With HSE06, we obtain for LaAg5Se4 in Immm a calculated band gap of 0.43 eV.

Calculations on InGa3Al2N6 in C222 (-3% biaxial strain in the (001) plane) with evGW0@PBEsol yield a calculated band gap of 3.10 eV.

With HSE06, we obtain for Na4Bi3InS8 in R-3m a calculated band gap of 2.02 eV.

With HSE06, we obtain for MgSc2Cd in P4/mmm (on the lattice of MgSc2In) a calculated band gap of 0.00 eV.

With r²SCAN, we obtain for La2In2Sn in Cmcm a calculated band gap of 0.00 eV.

Calculations on Zn2BeN2 in P63/mmc with HSE06 yield a calculated band gap of 0.82 eV.

Calculations on BaZnGe in P63/mmc with HSE06 yield a calculated band gap of 0.00 eV.

Calculations on Th2Hg3Sn3 in Pmmm with r²SCAN yield a calculated band gap of 0.00 eV.